Calculated properties

Within r²SCAN, AgAsTeO6 (space group P-31c, trigonal) (T = 600 K) is found to have a cubic forces at classical thermal displacements percent of harmonic of 17, a four phonon percent of heat carrying phonons scattering of 19 and a tunnelling percent of conductivity of 16.
Within r2SCAN+rVV10, WTe2 (tungsten telluride) (space group R3m, rhombohedral) (T = 300 K) is found to have a cubic forces at classical thermal displacements percent of harmonic of 13, a four phonon percent of heat carrying phonons scattering of 4 and a tunnelling percent of conductivity of 0.00.